Calculated properties

Task: estimate the r2SCAN meta-GGA result for orthorhombic ordered Mg0.75Zn0.25O in Cmmm, No. 65.
Answer: electron effective mass 0.33 electron masses

Q: What does r2SCAN meta-GGA give for Ba2Pt4Ge3Sb in P-4m2?
A: The electrons per atom (filled shells, Ge 4p) is 2.9, the band centre from the Fermi level (filled shells, Ge 4p) is -3.50 eV, the electrons per atom (filled shells, Sb 5s) is 1.7, the band centre from the Fermi level (filled shells, Sb 5s) is -9.78 eV, the electrons per atom (filled shells, Sb 5p) is 3.5 and the band centre from the Fermi level (filled shells, Sb 5p) is -3.71 eV.